1. amorphous Zr50Hf25Y25 oxide: r2SCAN+rVV10 (remark: a learned potential made the glass) harmonic heat capacity (500 K) 0.453 J/(g K), harmonic heat capacity (600 K) 0.467 J/(g K)
2. amorphous Si55Ca20Zr17B8 oxide: r2SCAN+rVV10 (remark: a learned potential made the glass) harmonic heat capacity (500 K) 0.826 J/(g K), harmonic heat capacity (600 K) 0.872 J/(g K)
3. amorphous hafnium aluminum titanium oxide (Hf0.59Al0.34Ti0.07O1.83): r2SCAN+rVV10 (remark: a learned potential made the glass) harmonic heat capacity (100 K) 0.131 J/(g K), harmonic heat capacity (150 K) 0.203 J/(g K), harmonic heat capacity (200 K) 0.263 J/(g K), harmonic heat capacity (250 K) 0.310 J/(g K), harmonic heat capacity (300 K) 0.345 J/(g K), harmonic heat capacity (400 K) 0.392 J/(g K)
4. amorphous Ca40Al38Si22 oxide: r2SCAN+rVV10 (remark: a learned potential made the glass) harmonic heat capacity (500 K) 0.925 J/(g K), harmonic heat capacity (600 K) 0.969 J/(g K)
5. a-Si-La-O (cation ratio Si:La = 83:17): r2SCAN+rVV10 (remark: a learned potential made the glass) harmonic heat capacity (100 K) 0.229 J/(g K), harmonic heat capacity (150 K) 0.345 J/(g K), harmonic heat capacity (200 K) 0.440 J/(g K), harmonic heat capacity (250 K) 0.518 J/(g K), harmonic heat capacity (300 K) 0.584 J/(g K), harmonic heat capacity (400 K) 0.682 J/(g K)
6. amorphous hafnium aluminum lanthanum oxide (Hf0.37Al0.33La0.3O1.685): r2SCAN+rVV10 (remark: a learned potential made the glass) harmonic heat capacity (500 K) 0.414 J/(g K), harmonic heat capacity (600 K) 0.428 J/(g K)
7. amorphous tin gallium oxide (Sn0.72Ga0.28O1.86): r2SCAN+rVV10 (remark: a learned potential made the glass) harmonic heat capacity (100 K) 0.162 J/(g K), harmonic heat capacity (150 K) 0.245 J/(g K), harmonic heat capacity (200 K) 0.310 J/(g K), harmonic heat capacity (250 K) 0.359 J/(g K), harmonic heat capacity (300 K) 0.396 J/(g K), harmonic heat capacity (400 K) 0.443 J/(g K)
8. amorphous silicon potassium oxide (Si0.75K0.25O1.625): r2SCAN+rVV10 (remark: a learned potential made the glass; the cells have voids) harmonic heat capacity (500 K) 0.928 J/(g K), harmonic heat capacity (600 K) 0.983 J/(g K)